Computed values

gamma-CuTi-type TiAg by r²SCAN -> electron count per formula unit in the interstitial region 0.02
orthorhombic LaY8 (space group Fmm2) by r²SCAN -> electron count per formula unit in the interstitial region 0.43
triclinic Ba4Sr5Ca3 (space group P-1) by r²SCAN -> electron count per formula unit in the interstitial region 0.17
CaY7 (space group Fm-3m) by r²SCAN -> electron count per formula unit in the interstitial region 0.57
tetragonal Pr6Fe13Tl (space group I4/mcm) by r²SCAN -> electron count per formula unit in the interstitial region 0.02
monoclinic Y3Sc3Ni (space group C2/m) by r²SCAN -> electron count per formula unit in the interstitial region 0.20
tetragonal Ho5Au2Sb (space group I4/mcm) by r²SCAN -> electron count per formula unit in the interstitial region 0.12